Simulation summary

Zn2OSe (space group I-42d) by HSE06 -> formation enthalpy -1.10 eV/atom
As1 Nb3 O24 P6 (space group R3) by r²SCAN -> averaged Nb self-IFC 559 N/m, averaged As self-IFC 180 N/m, averaged P self-IFC 971 N/m, averaged O self-IFC 345 N/m